DFT results

monolayer ZrSe2 on Al(110) by r²SCAN+rVV10 → unrelaxed work of separation 0.772 J/m², spacing 2.487 Å, work function of the contact 4.081 eV, change of vacuum level on adding the sheet 0.933 eV
Y3IrSn2 (Pnma) by r²SCAN → volume 26.2 Å³/atom